formula	space group	theory	result
molybdenum titanium nitride MoTi5N6	P4/mmm	PET-OMat-S (machine-learned potential)	conventional cell volume (12 atoms) 116.4 Å³
wurtzite InSb	-	PBE+D3(BJ)	volume of the conventional unit cell 139.1 Å³; number of atoms in the cell 4